DFT results

With LDA, we obtain for Fe substituting for Co in YTi2Co2 [I4/mmm] (1 in 10) (remark: doubtful: it includes the strain energy of another functional's geometry) an energy of substitution of 0.30 eV.
With r²SCAN+rVV10, we obtain for a film of Cu(001) on valentinite-structured Sb2O3(100) (remark: this method failed a lab check: a work of adhesion's change between two substrates) a work of separation of 0.54 J/m^2, a work of adhesion Wad (at most 2γ_metal) of 0.54 J/m^2 and a θc of 137 deg.